CaNiRuGe2 [I-4m2], 99Ru Mössbauer spectrum by r2SCAN → Ru IS vs. Ru metal -0.41 mm/s, signed quadrupole coupling constant (QCC) of Ru -0.19 mm/s, zz component of the Ru electric-field-gradient tensor in its principal axis system -2.49 ×10²¹ V/m², asymmetry parameter η of the Ru EFG tensor 0.00